Computed values

formula  space group  theory  result
NiCuAg2  #12  r2SCAN meta-GGA  unit-cell volume (8 atoms) 113.6 Å³; volume per atom 14.20 Å³
KLaHfZrO6  #216  MACE-MPA-0 (machine-learned potential)  unit-cell volume 570.9 Å³; number of formula units Z 4; volume per atom 14.27 Å³
KRb3Bi8  P-4m2  GGA-PBE  unit-cell volume 463.5 Å³; number of atoms in the cell 12; volume per atom 38.62 Å³
BaSbAsO6  #149  MACE-MPA-0 (machine-learned potential)  unit-cell volume (9 atoms) 137.1 Å³
TaNbCN  #186  r2SCAN meta-GGA  unit-cell volume 89.28 Å³; number of formula units Z 2
rhombohedral BaBiO3  #148  r2SCAN meta-GGA  unit-cell volume (hexagonal axes, 30 atoms) 498.7 Å³
NbMo2Ga2B4  #71  r2SCAN meta-GGA  unit-cell volume (18 atoms) 194.2 Å³; volume per atom 10.79 Å³
In6S2Te7  C2/m  r2SCAN meta-GGA  unit-cell volume (30 atoms) 919.3 Å³